First-principles data

r2SCAN gives a (311)-oriented surface of cubic MgPd2Au [Fm-3m] a surface energy γ of 1.41 J m-2.